Crystal & Symmetry & Method & E_above_hull [meV/atom] & Atomisation energy per atom [eV atom⁻¹] & Density of states at the Fermi energy [per eV per atom] & Bare linear specific-heat coefficient γ$_{b}$ [mJ/(mol K²)] & ρ$_{calc}$ [g cm⁻³] \\
\hline
CaIn$_{3}$ & P6$_{3}$/mmc & r2SCAN & 46 & 2.72 & 0.38 & 3.56 & 6.16 \\
MgAgZn$_{4}$ & F$\bar{4}$3m & r2SCAN & 0.0 & 1.85 & 0.24 & 3.42 & 7.08 \\